{"compound": "Sr₂ZrAlO₆", "space_group": "No. 225", "method": "LDA", "cell volume V (Z = 4) [Å³]": 480.7}
{"compound": "D03 Ta₃W", "method": "r2SCAN+SOC", "unit-cell volume [Å³]": 278.0, "number of atoms in the cell": 16}
{"compound": "Na₃TaS₄", "space_group": "No. 215", "method": "PBEsol", "cell volume (Z = 1) [Å³]": 324.0}
{"compound": "Ti₂RuCu", "space_group": "No. 123", "method": "r2SCAN", "unit cell volume (Z = 1) [Å³]": 57.36}
{"compound": "kesterite Cu₂ZnSnSe₄", "space_group": "No. 82", "method": "PBEsol+U", "volume of the unit cell (16 atoms) [Å³]": 359.7, "volume per atom [Å³]": 22.48}
{"compound": "NbV7Ru4", "space_group": "Cm", "method": "MACE-MPA-0 (machine-learned potential)", "cell volume V (24 atoms) [Å³]": 334.3}
{"compound": "CePdGa₆", "space_group": "No. 123", "method": "PBE", "volume of the unit cell [Å³]": 153.1, "number of formula units Z": 1}
{"compound": "BaCe₃N", "space_group": "No. 221", "method": "PBE", "cell volume [Å³]": 127.0, "number of atoms in the cell": 5}
{"compound": "FePd₂Ni₆", "space_group": "No. 12", "method": "r2SCAN", "unit cell volume (Z = 2) [Å³]": 211.5}
{"compound": "Ta2CrTe6", "space_group": "C2/m", "method": "rVV10", "unit cell volume [Å³]": 505.9, "number of atoms in the cell": 18}
{"compound": "Ir₂Si", "space_group": "No. 225", "method": "LDA", "conventional cell volume (Z = 4) [Å³]": 172.3}
{"compound": "Cd₂Hg₂ZnS₅", "space_group": "No. 119", "method": "WC", "conventional cell volume [Å³]": 484.1, "number of formula units Z": 2}